Y4Au3Zn (space group P4/mmm) by DFT-PBEsol => volume of the unit cell (8 atoms) 177.7 Å³, volume per atom 22.21 Å³
MgMn6Sn6 (space group No. 191) by DFT-r2SCAN => unit-cell volume 248.0 Å³, number of atoms in the cell 13
BaZn7O8 (space group No. 156) by MACE-MPA-0 (machine-learned potential) => conventional cell volume 222.1 Å³, number of formula units Z 1
HgRuP2 (space group No. 160) by rev-vdW-DF2 => unit cell volume (hexagonal axes, 12 atoms) 254.3 Å³